[DFT-r2SCAN] Ho2Zn(SO4)2(TeO3)2 [P-1]: atomic volume = 13.4 A^3/atom
[DFT-r2SCAN] ordered Mg0.75Zn0.25O [P4/mmm], -1.5% strain applied along the [100] axis: atomic volume = 9.3 A^3/atom
[DFT-r2SCAN] K3CuPd2F9 [C2/m]: atomic volume = 14.7 A^3/atom
[HSE06+D3] Se2S [C2], (010)-plane biaxial strain: +0.5%: atomic volume = 29.3 A^3/atom